Formula	Symmetry	Case	Method	Remark	Result
B2 Bi1 F1 O4	P32, trigonal	(2-1-11) face, O-terminated, with O and O beneath, from the bulk band edges	HSE06	-	E_vac − E_CBM 2.15 eV
2H-CuScO2	P63/mmc	O vacancy, in the growth that favours it most	r2SCAN with HSE06 band edges	further charges may be stable	formation energy in the +2 charge state with the Fermi level at the valence band maximum 2.19 eV; formation energy in the +1 charge state with the Fermi level at the valence band maximum 2.89 eV; formation energy in the 0 charge state with the Fermi level at the valence band maximum 4.04 eV
chalcopyrite ZnSnSb2(110) grown on emplectite BiCuS2(100)	-	-	r2SCAN+rVV10 with HSE06 band edges	-	valence-band offset (film minus the substrate) 0.92 eV
Br8 Ca1 K3 Tl3	R-3m, rhombohedral	-	r2SCAN + SOC	-	spin splitting of the valence band 0.00 meV; spin-splitting parameter α of the valence band 0.00 eV Å; spin-orbit-induced spin splitting in the conduction band 0.00 meV; CB spin-splitting coefficient α 0.00 eV Å
P2 Sr1	P21/c, monoclinic	(001) face, 8.9 Å thin film	LDA	doubtful: it includes the strain energy of another functional's geometry	surface energy 0.81 J/m^2
Sr2MgCu4Sn3	P-4m2	-	r²SCAN	-	wavelength of the reflectance dip 400 nm; reflectivity at the bottom of the spectral dip 40 %
Fr1 Rb2 Ta1 Te4	I-42m, tetragonal	-	r²SCAN	-	mean atomic volume 46.4 A^3/atom
manganese(IV) sulfate	R3, rhombohedral	-	r2SCAN+U shifted to the HSE06 gap	-	static refractive index n(0) 2.24; optical dielectric constant 5.00; refractive index n (λ = 589 nm) 2.62; Δn (long-wavelength limit) 0.005; optical birefringence at 589 nm 0.039; energy at which direct absorption first reaches 1 per micrometre 1.86 eV